First-principles data

Formula & Symmetry & Functional & Result \\
\hline
Co2IrPd2 & P4/n & DFT-PBEsol & conventional cell volume (20 atoms) 257.5 Å³; volume per atom 12.88 Å³ \\
Hg3MgSTe3 & R3m & DFT (r2SCAN) & cell volume (hexagonal axes, 24 atoms) 784.3 Å³ \\
MgBe4Se5 & P21 & r2SCAN+rVV10 & conventional cell volume 372.8 Å³; number of formula units Z 2 \\
At6F3LaY2 & Cm & HSE06+D3(BJ) & unit cell volume 697.4 Å³; number of formula units Z 2 \\